DFT (r2SCAN) predicts that Th4N2As2SO (C222) has a unit cell volume of 427.2 Å³ and a number of formula units Z of 2.
DFT (PBEsol) gives Ga4P2AsSb (P3m1) a unit cell volume of 181.7 Å³ and a number of atoms in the cell of 8.
DFT (PBE) gives Ca3Cd2 (P4/mbm) a unit cell volume (10 atoms) of 322.2 Å³ and a volume per atom of 32.22 Å³.
r2SCAN+rVV10 predicts that K2CuRhBr6 (Fm-3m) has a unit cell volume (40 atoms) of 1058 Å³.
DFT (r2SCAN) gives NiPd4ZnGa2 (P4/mmm) a unit cell volume (Z = 1) of 110.4 Å³ and a volume per atom of 13.80 Å³.
MACE-MPA-0 (machine-learned potential) predicts that Ga (Cmcm) has a unit cell volume of 76.29 Å³ and a number of atoms in the cell of 4.
DFT (r2SCAN) predicts that ScHfF7 (P42nm) has a unit cell volume (18 atoms) of 247.5 Å³ and a volume per atom of 13.75 Å³.
DFT (PBEsol) gives Sc4Ti4SiGe3 (I4mm) a unit cell volume of 429.5 Å³ and a number of formula units Z of 2.
DFT (PBEsol) predicts that LaNiAl (P-6m2) has a unit cell volume (3 atoms) of 63.57 Å³.
hybrid DFT (HSE06) gives CsLiS (R-3m) a unit cell volume (hexagonal axes) of 582.4 Å³, a number of formula units Z of 6 and a volume per atom of 32.35 Å³.
PET-OMat-S (machine-learned potential) gives NbSiC2 (P3m1) a unit cell volume of 49.90 Å³ and a number of formula units Z of 1.
MACE-MPA-0 (machine-learned potential) gives Hf5ZrS3 (R3) a unit cell volume (hexagonal axes) of 520.0 Å³ and a number of formula units Z of 3.
DFT (r2SCAN) predicts that PtPd2Cu9 (P4/mmm) has a unit cell volume of 149.6 Å³ and a number of atoms in the cell of 12.
PET-OMAD-S (machine-learned potential) predicts that Ag2HgSnS2Te2 (Fmm2) has a unit cell volume (Z = 4) of 901.2 Å³ and a volume per atom of 28.16 Å³.
PET-OMAD-S (machine-learned potential) predicts that Hf3NbN4 (R-3m) has a unit cell volume (hexagonal axes) of 267.6 Å³, a number of atoms in the cell of 24 and a volume per atom of 11.15 Å³.
DFT (PBEsol) predicts that ordered In0.6Ga0.4As0.4Sb0.6 (R3m) has a unit cell volume (hexagonal axes, 30 atoms) of 895.0 Å³.